Calculated properties

1. La2CoCu3 in Pmm2: r2SCAN (remark: metallic, and in good metals electrons carry most of the heat) bulk modulus divided by modulus of rigidity 6.10, speed of sound (longitudinal) 3.48 km s⁻¹, shear wave velocity 1.28 km s⁻¹, mean sound speed 1.45 km s⁻¹, TD 158 K, amorphous limit of the lattice thermal conductivity 0.45 W/(m K)